Computed values

| crystal | symmetry | method | result |
|---|---|---|---|
| orthorhombic Pd3ZnB | Cmmm | r2SCAN | palladium 4d density of states at the Fermi energy per eV per palladium atom 0.17; zinc 3d density of states at the Fermi energy per eV per zinc atom 0.007; boron 2p density of states at the Fermi energy per eV per boron atom 0.22 |
| orthorhombic Sr5Si6 | Cmmm | r2SCAN | strontium 4d density of states at the Fermi energy per eV per strontium atom 0.58; silicon 3p density of states at the Fermi energy per eV per silicon atom 0.28 |
| orthorhombic Ca2RhCu | Amm2 | r2SCAN | calcium 3d density of states at the Fermi energy per eV per calcium atom 0.24; rhodium 4d density of states at the Fermi energy per eV per rhodium atom 0.37; copper 3d density of states at the Fermi energy per eV per copper atom 0.089 |
| Mg6Zn2Al | Immm | r2SCAN | zinc 3d density of states at the Fermi energy per eV per zinc atom 0.005; aluminum 3p density of states at the Fermi energy per eV per aluminum atom 0.44 |
| rhombohedral Pr2Co15Al2 | R-3m | r2SCAN | praseodymium 5d density of states at the Fermi energy per eV per praseodymium atom 0.42; cobalt 3d density of states at the Fermi energy per eV per cobalt atom 0.65; aluminum 3p density of states at the Fermi energy per eV per aluminum atom 0.27 |
| rhombohedral Y2Zn2Se | R-3m | r2SCAN | yttrium 4d density of states at the Fermi energy per eV per yttrium atom 1.38; zinc 3d density of states at the Fermi energy per eV per zinc atom 0.017; selenium 4p density of states at the Fermi energy per eV per selenium atom 0.081 |
| monoclinic Sc6SnSe5 | C2/m | r2SCAN | scandium 3d density of states at the Fermi energy per eV per scandium atom 0.89; tin 5s density of states at the Fermi energy per eV per tin atom 0.004; tin 5p density of states at the Fermi energy per eV per tin atom 0.16; selenium 4p density of states at the Fermi energy per eV per selenium atom 0.060 |
| orthorhombic EuAl | Pmmn | r2SCAN | europium 5d density of states at the Fermi energy per eV per europium atom 0.50; europium 4f density of states at the Fermi energy per eV per europium atom 0.55; aluminum 3p density of states at the Fermi energy per eV per aluminum atom 0.32 |
| SrAuIn3 | I4mm | r2SCAN | strontium 4d density of states at the Fermi energy per eV per strontium atom 0.34; gold 5d density of states at the Fermi energy per eV per gold atom 0.075; indium 5s density of states at the Fermi energy per eV per indium atom 0.059; indium 5p density of states at the Fermi energy per eV per indium atom 0.37 |
| orthorhombic Ca3PdAg2 | Cmmm | r2SCAN | calcium 3d density of states at the Fermi energy per eV per calcium atom 0.61; palladium 4d density of states at the Fermi energy per eV per palladium atom 0.078; silver 4d density of states at the Fermi energy per eV per silver atom 0.024 |
| monoclinic Fe2Co3 | C2/m | r2SCAN | iron 3d density of states at the Fermi energy per eV per iron atom 0.37; cobalt 3d density of states at the Fermi energy per eV per cobalt atom 0.57 |
| tetragonal Mg2Rh2Zn | P4/mbm | r2SCAN | rhodium 4d density of states at the Fermi energy per eV per rhodium atom 0.65; zinc 3d density of states at the Fermi energy per eV per zinc atom 0.020 |
| Hf2CoPt9 | P4/mmm | r2SCAN | hafnium 5d density of states at the Fermi energy per eV per hafnium atom 0.18; cobalt 3d density of states at the Fermi energy per eV per cobalt atom 0.33; platinum 5d density of states at the Fermi energy per eV per platinum atom 0.58 |
| tetragonal Hf4CoRh3 | I4/mmm | r2SCAN | hafnium 5d density of states at the Fermi energy per eV per hafnium atom 0.64; cobalt 3d density of states at the Fermi energy per eV per cobalt atom 0.25; rhodium 4d density of states at the Fermi energy per eV per rhodium atom 0.65 |
| monoclinic SrLa4Se5 | C2/m | r²SCAN+rVV10 | strontium 4d density of states at the Fermi energy per eV per strontium atom 0.30; lanthanum 5d density of states at the Fermi energy per eV per lanthanum atom 0.84; lanthanum 4f density of states at the Fermi energy per eV per lanthanum atom 0.20; selenium 4p density of states at the Fermi energy per eV per selenium atom 0.056 |
| rhombohedral La3Ni7Ga2 | R-3m | r2SCAN | lanthanum 5d density of states at the Fermi energy per eV per lanthanum atom 0.44; lanthanum 4f density of states at the Fermi energy per eV per lanthanum atom 0.059; nickel 3d density of states at the Fermi energy per eV per nickel atom 0.38; gallium 4s density of states at the Fermi energy per eV per gallium atom 0.014; gallium 4p density of states at the Fermi energy per eV per gallium atom 0.29 |
| orthorhombic Zr3SnC | Cmcm | r2SCAN | zirconium 4d density of states at the Fermi energy per eV per zirconium atom 0.69; tin 5s density of states at the Fermi energy per eV per tin atom 0.011; tin 5p density of states at the Fermi energy per eV per tin atom 0.14; carbon 2p density of states at the Fermi energy per eV per carbon atom 0.061 |
| hexagonal CaAg3 | P6_3/mmc | r2SCAN | calcium 3d density of states at the Fermi energy per eV per calcium atom 0.42; silver 4d density of states at the Fermi energy per eV per silver atom 0.034 |
| tetragonal ZrFePt2 | I4/mmm | r2SCAN | zirconium 4d density of states at the Fermi energy per eV per zirconium atom 0.56; iron 3d density of states at the Fermi energy per eV per iron atom 0.67; platinum 5d density of states at the Fermi energy per eV per platinum atom 0.13 |
| MgRuAs | P-62m | r2SCAN | ruthenium 4d density of states at the Fermi energy per eV per ruthenium atom 0.57; arsenic 4s density of states at the Fermi energy per eV per arsenic atom 0.008; arsenic 4p density of states at the Fermi energy per eV per arsenic atom 0.29 |
| rhombohedral CaSc2Au4Al | R-3m | r2SCAN | calcium 3d density of states at the Fermi energy per eV per calcium atom 0.21; scandium 3d density of states at the Fermi energy per eV per scandium atom 0.76; gold 5d density of states at the Fermi energy per eV per gold atom 0.065; aluminum 3p density of states at the Fermi energy per eV per aluminum atom 0.36 |
| LaPtSn2 | Immm | r2SCAN | lanthanum 5d density of states at the Fermi energy per eV per lanthanum atom 0.54; lanthanum 4f density of states at the Fermi energy per eV per lanthanum atom 0.095; platinum 5d density of states at the Fermi energy per eV per platinum atom 0.18; tin 5s density of states at the Fermi energy per eV per tin atom 0.035; tin 5p density of states at the Fermi energy per eV per tin atom 0.26 |
| tetragonal Pt8In2Bi | P4/mmm | r2SCAN | platinum 5d density of states at the Fermi energy per eV per platinum atom 0.52; indium 5s density of states at the Fermi energy per eV per indium atom 0.095; indium 5p density of states at the Fermi energy per eV per indium atom 0.098; bismuth 6s density of states at the Fermi energy per eV per bismuth atom 0.012; bismuth 6p density of states at the Fermi energy per eV per bismuth atom 0.23 |
| rhombohedral Ba4Mg3 | R-3m | r2SCAN | barium 5d density of states at the Fermi energy per eV per barium atom 1.36 |
| tetragonal Ru2AgZn9 | P4/mmm | r2SCAN | ruthenium 4d density of states at the Fermi energy per eV per ruthenium atom 0.99; silver 4d density of states at the Fermi energy per eV per silver atom 0.030; zinc 3d density of states at the Fermi energy per eV per zinc atom 0.008 |
| monoclinic Sr2Pt2Ga3Sn | Cm | r2SCAN | strontium 4d density of states at the Fermi energy per eV per strontium atom 0.40; platinum 5d density of states at the Fermi energy per eV per platinum atom 0.23; gallium 4s density of states at the Fermi energy per eV per gallium atom 0.059; gallium 4p density of states at the Fermi energy per eV per gallium atom 0.38; tin 5s density of states at the Fermi energy per eV per tin atom 0.041; tin 5p density of states at the Fermi energy per eV per tin atom 0.43 |
| tetragonal Y2MgCoC | P4/mmm | r2SCAN | yttrium 4d density of states at the Fermi energy per eV per yttrium atom 0.75; cobalt 3d density of states at the Fermi energy per eV per cobalt atom 0.48; carbon 2p density of states at the Fermi energy per eV per carbon atom 0.16 |
| monoclinic La5Ag4 | C2/m | r2SCAN | lanthanum 5d density of states at the Fermi energy per eV per lanthanum atom 1.24; lanthanum 4f density of states at the Fermi energy per eV per lanthanum atom 0.13; silver 4d density of states at the Fermi energy per eV per silver atom 0.040 |
| tetragonal YbOs2P2 | I4/mmm | r2SCAN | ytterbium 5d density of states at the Fermi energy per eV per ytterbium atom 0.27; ytterbium 4f density of states at the Fermi energy per eV per ytterbium atom 0.92; osmium 5d density of states at the Fermi energy per eV per osmium atom 0.33; phosphorus 3p density of states at the Fermi energy per eV per phosphorus atom 0.088 |
| tetragonal Mn2RuRh | P4/mmm | r2SCAN | manganese 3d density of states at the Fermi energy per eV per manganese atom 0.28; ruthenium 4d density of states at the Fermi energy per eV per ruthenium atom 0.85; rhodium 4d density of states at the Fermi energy per eV per rhodium atom 0.58 |
| cubic Ru2FeGa | Fm-3m | r2SCAN | ruthenium 4d density of states at the Fermi energy per eV per ruthenium atom 1.01; iron 3d density of states at the Fermi energy per eV per iron atom 0.33; gallium 4s density of states at the Fermi energy per eV per gallium atom 0.030; gallium 4p density of states at the Fermi energy per eV per gallium atom 0.11 |
| orthorhombic SrAlSi2 | Pnma | r2SCAN | strontium 4d density of states at the Fermi energy per eV per strontium atom 0.17; aluminum 3p density of states at the Fermi energy per eV per aluminum atom 0.054; silicon 3p density of states at the Fermi energy per eV per silicon atom 0.22 |